Calculated properties

According to r2SCAN+rVV10, C13H9N3O6S4 in P-1 has an energy separation between the two highest valence bands of 0.05 eV.
According to r2SCAN+rVV10, RbGeBrF2 in P2_1/m has an energy separation between the two highest valence bands of 0.00 eV.